Computed values

crystal, space group, functional, result
W2Rh4Pt3, "C2/m, monoclinic", r2SCAN, Fermi-level DOS including spin-orbit effects 0.86 per eV per atom; E_coh with spin-orbit coupling 5.95 eV atom⁻¹
Zr2CoCuSn2, "P3m1, trigonal", r2SCAN, Fermi-level DOS including spin-orbit effects 0.08 per eV per atom
SrCoSn3, I4mm, r2SCAN, Fermi-level DOS including spin-orbit effects 0.43 per eV per atom
Cd5PoS4, "I-4m2, tetragonal", r2SCAN+rVV10, Fermi-level DOS including spin-orbit effects 0.002 per eV per atom
SrCaAuSi3, Fmmm, r2SCAN, Fermi-level DOS including spin-orbit effects 0.13 per eV per atom
Pd2Au2Zn5, "P-1, triclinic", r2SCAN, Fermi-level DOS including spin-orbit effects 0.26 per eV per atom
CaIrGe2, "Cmcm, orthorhombic", r2SCAN, Fermi-level DOS including spin-orbit effects 0.43 per eV per atom
Tl2Mn2SbSe6, "C2/m, monoclinic", r2SCAN+rVV10, Fermi-level DOS including spin-orbit effects 0.37 per eV per atom